rhombohedral calcium iridium silicide Ca2IrSi (space group R3m, no. 160) was studied in r2SCAN+rVV10, where its mean net atomic charge of Ca from Bader analysis equals 1.05 e, its mean net atomic charge of Ir from Bader analysis equals -2.69 e and its mean net atomic charge of Si from Bader analysis equals 0.60 e.
monoclinic K4Co(PO4)2 (space group C2/m, no. 12) was studied in r2SCAN+U, where its K 3p PDOS per atom integrated over occupied states equals 6.0, its occupied K 3p band center relative to the valence band maximum equals -12.25 eV, its Co 3d PDOS per atom integrated over occupied states equals 7.2, its occupied Co 3d band center relative to the valence band maximum equals -2.50 eV, its P 3p PDOS per atom integrated over occupied states equals 1.1 and its occupied P 3p band center relative to the valence band maximum equals -5.22 eV.
Within HSE06 + spin-orbit coupling, mobile electrons in orthorhombic strontium rhodium tantalum oxide Sr4RhTaO8 (space group Cmmm, no. 65) is found to have a S at carrier concentration 1e+18 cm⁻³ and T = 600 K of -571 μV/K, a S at carrier concentration 1e+19 cm⁻³ and T = 600 K of -373 μV/K, a S at carrier concentration 1e+20 cm⁻³ and T = 600 K of -176 μV/K and a S at carrier concentration 1e+21 cm⁻³ and T = 600 K of -55 μV/K.
BaSn2 (space group P-3m1) was studied in HSEsol, where its ρ equals 6.03 g/cm3 and its E_compound − E_competing phases equals -39 meV/atom.
Within r²SCAN, tetragonal intermetallic Y2Pd3AuGa4 (space group P-4m2, no. 115) is found to have an Y 4d PDOS per atom integrated over occupied states of 1.9, an occupied Y 4d band center relative to the Fermi level of -2.32 eV, a Pd 4d PDOS per atom integrated over occupied states of 9.3, an occupied Pd 4d band center relative to the Fermi level of -3.52 eV, an Au 5d PDOS per atom integrated over occupied states of 9.5 and an occupied Au 5d band center relative to the Fermi level of -5.24 eV.
Within PBEsol, MgHf3O4 (space group Pm-3m) (on the lattice of MgHf3N4) (remark: without LO-TO splitting) is found to have a maximum zone-center phonon frequency (no LO-TO splitting) of 407 cm-1.
Within r2SCAN+D3(BJ), the (11-20) face of rhombohedral scandium carbide Sc5C (space group R-3m, no. 166) (d_slab = 9.8 Å) is found to have a D(E) averaged from about 0.2 eV below to about 0.2 eV above E_F of 1.228 states/eV per atom.
Mo(100)/monoclinic Al2O3(100) was studied in r2SCAN+rVV10 (remark: this method failed a lab check: work of separation), where its interface separation energy equals 1.23 J/m2.
Within r2SCAN+rVV10 shifted to the HSE06 gap, TlPbDyCl6 (space group P-31c) is found to have a RI (long-wavelength limit) of 1.87, a high-frequency dielectric constant of 3.48, an index of refraction at 589 nm of 1.92, a static electronic birefringence of 0.051, a birefringence at a wavelength of 589 nm of 0.056 and a ν_d of 25.
Within r²SCAN, monoclinic holmium mercury oxide Ho2HgO4 (space group C2/m, no. 12) (calculated at 300 K) is found to have a median MFP of heat-carrying phonons of 51 nm, a median heat-carrier speed of 2.1 km s⁻¹ and a τ_median of heat-conducting phonons of 20 ps.
Ta5Si3(110)/Cu(110) was studied in r2SCAN+rVV10, where its interface separation energy equals 4.29 J/m2, its minimum atom–atom distance between film and substrate equals 2.32 angstrom and its contact potential difference equals -0.434 eV.
Within HSE06, La2NI2F (space group Ibam) is found to have a theoretical E_gap of 3.67 eV.
tetragonal intermetallic Co4AgGa5 (space group P4/mmm, no. 123) was studied in r²SCAN, where its Co–Ga nearest-neighbor distance equals 2.46 angstrom and its Ag–Ga nearest-neighbor distance equals 2.87 angstrom.
Within r²SCAN, Sc2CoSn6 (space group Cmmm) is found to have a R(450 nm) of 54 %, a R(550 nm) of 57 %, a R(633 nm) of 58 % and a R(650 nm) of 58 %.
Within r²SCAN, orthorhombic zinc gallium tantalum nitride Zn2GaTaN4 (space group Pmn21, no. 31) is found to have a phonon free energy at 50 K of 70 meV/atom, a phonon free energy at 100 K of 68 meV/atom, a phonon free energy at 200 K of 59 meV/atom, a phonon free energy at 298 K of 42 meV/atom, a phonon free energy at 600 K of -44 meV/atom and a phonon free energy at 1000 K of -214 meV/atom.
monoclinic yttrium phosphide Y6P5 (space group C2/m, no. 12) was studied in r²SCAN, where its Y 4d PDOS per atom integrated over occupied states equals 2.0, its P 3p PDOS per atom integrated over occupied states equals 4.0 and its occupied P 3p band center relative to the Fermi level equals -2.86 eV.
Within r2SCAN and r2SCAN+rVV10, příbramite (copper antimony diselenide) is found to have a highest infrared-active longitudinal optical mode frequency of 225 cm-1.
Within r2SCAN+rVV10 with HSE06 band edges, a selenium-on-molybdenum antisite in trigonal MoSeS (molybdenum sulfide selenide) (space group P-3m1, no. 164) (at the allowed chemical potentials that minimize its formation energy) (remark: further charges may be stable) is found to have a formation energy with the Fermi level at midgap of 3.56 eV.
The (001) face of Sr-åkermanite (strontium magnesium disilicate) (atoms: as cut) was studied in r2SCAN+rVV10, where its surface semilocal ionization energy equals 1.44 eV and its E_vac − E_CBM (semilocal DFT) equals -3.77 eV.
tetragonal intermetallic Y2Ir4GaSn3 (space group P-4m2, no. 115) was studied in r²SCAN, where its interband imaginary permittivity ε″ at 3 eV equals 12 and its interband imaginary permittivity ε″ at 5 eV equals 8.1.
Within LDA, tetragonal intermetallic Nb2MoCo (space group P4/mmm, no. 123) is found to have a net magnetic moment μ of 0.00 μ_B/atom.
Within r2SCAN with HSE06 band edges, fluorine at the oxygen position in triclinic ordered Ga0.5Al1.5O3 (space group P-1, no. 2) (2i site, fractional coordinates 0.12, 0.83, 0.67, growth regime where this defect forms most readily) (remark: further charges may be stable) is found to have a ΔE_f(q = +1) with the Fermi energy at the VBM of -2.56 eV and a ΔE_f(q = -1) with the Fermi energy at the VBM of 7.93 eV.
tetragonal intermetallic Cu2Au (space group I4/mmm, no. 139) was studied in r²SCAN, where its ε_1 at 633 nm equals -12 and its imaginary permittivity ε″ at 633 nm equals 7.8.
monoclinic intermetallic AgZn3Ga12 (space group C2/m, no. 12) was studied in r²SCAN (remark: elastically unstable), where its single-crystal elastic constant C44 equals 21.1 GPa, its single-crystal elastic constant C55 equals 24.3 GPa, its single-crystal elastic constant C66 equals -1.3 GPa, its single-crystal elastic constant C15 equals -0.2 GPa, its single-crystal elastic constant C25 equals -0.1 GPa and its single-crystal elastic constant C35 equals -0.7 GPa.
Within r2SCAN with HSE06 band edges, a barium vacancy in cubic ordered BaZr0.5Ti0.5O3 (space group Fm-3m, no. 225) (at the allowed chemical potentials that minimize its formation energy) is found to have a ΔE_f(q = +2) with the Fermi energy at the VBM of 3.04 eV, a ΔE_f(q = +1) with the Fermi energy at the VBM of 3.48 eV and a ΔE_f(q = -2) with the Fermi energy at the VBM of 5.11 eV.
monoclinic Li4CrSiO6 (space group C2, no. 5) was studied in r2SCAN+U, where its 300 K effective density of valence-band states N_V equals 6.8e+19 cm^-3, its ΔE to next VB (same spin) equals 0.30 eV and its energy offset to the valence-band maximum of the other spin channel equals 0.90 eV.
Within PET-OMAD-S (machine-learned potential), the (110) surface of CaMg2Y3 (space group P4/mmm) (7.9 Å film) is found to have a surface energy γ of 0.79 J/m2.
Within r2SCAN with HSE06 band edges, interstitial H in Mg3Al14O24 (space group Cm) (in the growth that favours it most) (remark: further charges may be stable) is found to have a ΔE_f(q = +1) with the Fermi energy at the VBM of -2.80 eV and a ΔE_f(q = -1) with the Fermi energy at the VBM of 6.73 eV.
monoclinic CuV(PO4)2 (space group P21/m, no. 11) (calculated at 300 K) was studied in r²SCAN, where its 3rd-order/2nd-order force ratio in percent for thermal displacements with classical statistics equals 13, its four-phonon percentage of the total scattering rate of heat-carrying phonons equals 8 and its percentage contribution of tunneling to thermal conductivity equals 6.
Within r²SCAN, trigonal BaSnPoO6 (space group P312, no. 149) is found to have a Po–O nearest-neighbor distance of 2.05 angstrom, a Sn–O nearest-neighbor distance of 2.08 angstrom and a Ba–O nearest-neighbor distance of 2.72 angstrom.
The (02-21) face of rhombohedral lithium iron germanide LiFe6Ge4 (space group R-3m, no. 166) was studied in r²SCAN, where its surface energy γ equals 1.36 J/m2.
A 2D form of LaFI2 (180°-twisted bilayer, I-on-La stacking) was studied in TASK, where its conduction band minimum below the vacuum level equals 3.16 eV.